At the r2SCAN+rVV10 level, amorphous Ge$_{28}$As$_{28}$Te$_{23}$Se$_{21}$ (at.%) (remark: a learned potential made the glass) shows a vibrational entropy S$_{vib}$ at 300 K of 4.98 k_B per atom and a zero point energy E$_{ZP}$ of 25.7 meV/atom.